Computed values

We ran LDA on Be4SeTe3 [P-4m2, #115] and found that its wavenumber of the lowest-lying optical phonon at the Brillouin zone centre (negative if imaginary) is 77.58 cm-1.
We ran r2SCAN on HfZr2 [Pnma, #62] and found that its nearest-neighbour bond length d(Hf–Zr) is 3.16 Å and its minimum Zr–Zr interatomic distance is 3.17 Å.
When Cs2F7Ti [C2/c, #15] is calculated with r²SCAN shifted to the HSE06 gap, the index of refraction at 589 nm for light polarized 59° from the c-axis is 1.59, the real part of the refractive index for E ∥ b at 589 nm is 2.15 and the principal refractive index at 589 nm (17° from a) is 3.91.
When PbSSeZn [P6_3mc, #186] is calculated with WC (remark: doubtful: it includes the strain energy of another functional's geometry), the heat of formation is -0.45 eV/atom.
We ran r²SCAN+U on Ag2F7Ni2 [Fd-3m, #227] and found that its elastic stiffness constant C11 is 142 GPa, its elastic stiffness constant C12 is 84.3 GPa and its elastic stiffness constant C44 is 32.1 GPa.
We ran r2SCAN on O8V2YYb [I-4m2, #119] and found that its total magnetic moment per atom is 0.00 Bohr magnetons per atom.
When a neutral vacancy on the Fe sublattice (V_Fe) in FeSi2Zr2 [C2/m, #12] (30 atoms per supercell) is calculated with r2SCAN, the DOS within ~0.4 eV of E_F is 0.572 states/eV per atom.
When CFe7Ta [Cmmm, #65] is calculated with r2SCAN, the self-consistent anisotropy field B_a at the r2SCAN level is 1.7 T, the hardness parameter κ from self-consistent r2SCAN calculations is 0.69, the theoretical maximum BH product from self-consistent r2SCAN calculations is 655 kJ/m³ and the r²SCAN-calculated μ_0M_s is 1.81 T.
We ran HSE06+D3(BJ) on Al4Ga4Se7Te [P3m1, #156] (uniaxial strain ε = -2% along [11-20]) and found that its computed E_g is 0.86 eV.
We ran r²SCAN+SOC on pyrite-type GeN2 and found that its energy separation of the spin-split valence bands is 0.00 meV, its spin-splitting parameter α of the valence band is 0.00 eV Å, its spin-splitting energy ΔE (CB) is 0.00 meV and its CB spin-splitting coefficient α is 0.00 eV Å.
We ran r2SCAN on As4BaCoFe3K [Ccc2, #37] and found that its elastic shear modulus is 31 GPa and its Young modulus is 78 GPa.
We ran r2SCAN on the (111) surface of Rh2CuGa [Fm-3m] (ending in Ga over Rh) and found that its E_vac − E_F is 4.65 eV.
When CoNi4V3 [I4/mmm, #139] is calculated with r²SCAN+SOC, the spin magnetization is 0.30 T.
When Ca2O10Si2TiZr [P-1, #2] is calculated with r²SCAN shifted to the HSE06 gap, the direct absorption edge (α = 1 μm⁻¹) is 5.22 eV, the computed excess of the optical onset over the energy gap is 0.20 eV, the direct absorption edge (α = 10 μm⁻¹) is 5.53 eV, the direct absorption coefficient at 589 nm is 0.00 per μm and the photovoltaic efficiency limit of a 0.5 μm film from direct optical transitions is 0.0 %.
We ran r2SCAN on IrPS [P2_13, #198] (uniaxial strain ε = +1.2% along [001]) and found that its wavenumber of the lowest-lying optical phonon at the Brillouin zone centre (negative if imaginary) is 137.4 cm-1.
When NbOSc3 [Pm-3m, #221] is calculated with r2SCAN, the Re ε_r at 633 nm wavelength is 0.78 and the ε_2 at 633 nm is 17.
We ran r2SCAN on HfCuSi [I4/mmm] and found that its ⟨ε_2^inter⟩ (800–2500 nm) is 18.
We ran r2SCAN on K2ThIrO6 [Fm-3m] and found that its energy above hull (E_hull) is 28 meV per atom, its atomization energy per atom is 5.31 eV/atom, its calculated density is 6.67 g/cm^3 and its formation energy with SOC is -2.143 eV/atom.
When ZnGa12As2Se13 [Cm] is calculated with r2SCAN, the cell volume per atom is 24.8 Å^3/atom.
When Al substituting for Ga in CaRh2GaSi [I4mm] (1 in 5) is calculated with r2SCAN, the ΔE_sub is -0.07 eV.
We ran PBEsol+DMFT on B2LuRu3 [P6/mmm, #191] and found that its highest long-lived on-site d-electron moment in the paramagnetic (PM) phase is 0.112 Bohr magnetons, its max. d-shell μ_inst is 1.508 Bohr magnetons and its quasiparticle mass enhancement factor m*/m_b is 1.180.
We ran PET-OMat-S (machine-learned potential) on LaO4W [Cmmm, #65] and found that its wavenumber of the lowest-lying optical phonon at the Brillouin zone centre (negative if imaginary) is 70.47 cm-1.
We ran HSE06 on the (311) face of CaIn2O4 [Fd-3m, #227] (half a plane of In termination above 3 O, from the bulk band edges) and found that its surface electron affinity is 2.88 eV.
When Nb3B2 (100) on top of InGaO3 (10-10) is calculated with r²SCAN+rVV10, the shortest distance across the interface is 2.10 Å and the interfacial dipole shift is -0.35 eV.
When AuCu2F8 [P-1, #2] is calculated with r²SCAN+rVV10, the average phonon wavenumber is 277 cm-1, the Debye temperature θ_D from the average phonon frequency is 532 K, the largest gap in the phonon spectrum is 21 cm-1, the zero-point energy is 51.5 meV per atom and the specific heat capacity at constant volume c_V (T = 298 K) is 0.484 J g⁻¹ K⁻¹.
We ran BEEF-vdW on CuMg4O5 [I4/m, #87] and found that its DOS within ~0.2 eV of E_F is 0.372 states/eV per atom, its spin polarization ratio near the Fermi energy is -60.04 % and its maximum spin magnetic moment on a single atom is 0.428 Bohr magnetons.
When Ag(C6H4N2)2(NO3) [C2, #5] is calculated with r²SCAN+rVV10, the principal EFG component V_zz at the Ag site is -17.8 ×10²¹ V/m² and the η of the EFG at Ag is 0.58.
When AlIn3Sr2Zn4 [P-4m2, #115] is calculated with r2SCAN, the magnitude of the Al quadrupole coupling constant is 5.64 MHz and the highest pure quadrupole resonance frequency of aluminum is 1.69 MHz.
When In2Te6Zn3 [R3, #146] is calculated with r²SCAN and r²SCAN+rVV10, the largest linear electro-optic coefficient is 7.95 pm/V, the largest product of the cubed refractive index and the Pockels coefficient is 191 pm/V and the largest electro-optic n³r normalised to the permittivity along the field is 16.0 pm/V.
We ran r²SCAN+U on Li2Mn2NiO8Ti [C2/m, #12] and found that its heat of formation is -2.22 eV/atom.
We ran r2SCAN on NpS10Th4 [I4/m, #87] and found that its total magnetic moment per atom is 0.00 Bohr magnetons per atom.
We ran HISS on a Hf dopant on a Sc site (Hf_Sc) in rock-salt SSc (on 1 of 16 sublattice sites) and found that its DOS within ~0.4 eV of E_F is 0.428 states/eV per atom.